Computed values

| crystal | symmetry | method | result |
|---|---|---|---|
| LiNiO₂ | #74 | r²SCAN | cell volume 265.9 Å³; number of atoms in the cell 32 |
| PbBiAl₂O₅F | #84 | r²SCAN | conventional cell volume 517.6 Å³; number of formula units Z 4 |
| TaNi₂Te₃ | #11 | r²SCAN+rVV10 | volume of the unit cell (Z = 2) 274.2 Å³ |
| HfTiSi₂ | #65 | GGA-PBE | conventional cell volume 129.6 Å³; number of formula units Z 2 |
| Ta₂SiGe | #47 | GGA-PBE | cell volume V (4 atoms) 65.78 Å³ |
| Al₃BP₃N | #25 | LDA | conventional cell volume 241.6 Å³; number of formula units Z 2; volume per atom 15.10 Å³ |
| Hf₂S | #194 | r²SCAN | unit cell volume (Z = 2) 116.3 Å³ |
| GaAl₆PAs₆ | #44 | GFN1-xTB (tight binding) | unit cell volume (28 atoms) 613.4 Å³ |
| HgSnAs₂ | #122 | r²SCAN | volume of the unit cell 456.3 Å³; number of formula units Z 4; volume per atom 28.52 Å³ |
| MnNi₄ | #139 | MEAM (force field) | cell volume 112.2 Å³; number of formula units Z 2; volume per atom 11.22 Å³ |
| Au₃Ag₄ | #139 | r²SCAN | unit-cell volume (Z = 2) 245.9 Å³ |
| AlVO₄ | #2 | HSE06 | volume of the conventional unit cell 424.1 Å³; number of formula units Z 6 |
| Ga₂Al₂PSb₃ | #8 | r²SCAN | conventional cell volume (16 atoms) 432.4 Å³ |
| CsErSiS4 | P212121 | HSEsol | volume of the conventional unit cell 725.8 Å³; number of atoms in the cell 28 |
| Sc2GaAl3 | Pmm2 | GGA-PBEsol | unit cell volume 105.9 Å³; number of formula units Z 1; volume per atom 17.66 Å³ |
| CoPd | #221 | CHGNet 0.3.0 (machine-learned potential) | unit cell volume (2 atoms) 26.58 Å³; volume per atom 13.29 Å³ |
| GaAl₂BSb₄ | #156 | SevenNet-0 (machine-learned potential) | volume of the unit cell (Z = 1) 214.1 Å³ |
| Nb₂Se₅ | #15 | HSE12s | conventional cell volume 698.3 Å³; number of atoms in the cell 28 |
| Ag₅BiSeS₃ | #36 | r²SCAN+rVV10 | cell volume V 851.2 Å³; number of atoms in the cell 40 |
| Co₂PdNi₂ | #166 | GGA-PBEsol | unit cell volume (hexagonal axes) 171.0 Å³; number of atoms in the cell 15; volume per atom 11.40 Å³ |
| Ti₆ReN₄ | #139 | GGA-PBEsol | cell volume (22 atoms) 242.4 Å³ |
| La₁₆Al₁₃ | #189 | r²SCAN | cell volume V (29 atoms) 820.4 Å³; volume per atom 28.29 Å³ |
| Ba₂AlTaO₆ | #123 | SevenNet-0 (machine-learned potential) | unit cell volume (10 atoms) 132.3 Å³; volume per atom 13.23 Å³ |
| ZnGeN₂ | #187 | optB86b-vdW | unit cell volume 52.96 Å³; number of atoms in the cell 4 |
| ZrCrCo | Amm2 | r²SCAN | volume of the unit cell 364.6 Å³; number of formula units Z 8 |
| BaPtSb | #194 | r²SCAN+rVV10 | conventional cell volume (6 atoms) 176.1 Å³; volume per atom 29.35 Å³ |
| CuAu-ordered Ga₂PAs | #115 | PET-OMat-S+D3(BJ) (machine-learned potential) | unit cell volume 86.06 Å³; number of formula units Z 1 |
| CuCrTi2S6 | P312 | r²SCAN | unit cell volume (Z = 1) 176.7 Å³; volume per atom 17.67 Å³ |
| Rb₂WCl₆ | #225 | GGA-PBE | volume of the unit cell 1051 Å³; number of formula units Z 4 |
| ScAgAl₅ | #123 | r²SCAN | unit cell volume 124.7 Å³; number of atoms in the cell 7; volume per atom 17.81 Å³ |
| cubic CaF₂ | - | PBE+D3(BJ) | volume of the unit cell 163.4 Å³; number of atoms in the cell 12 |
| Ta | Pm-3n | r²SCAN | cell volume V (8 atoms) 148.0 Å³ |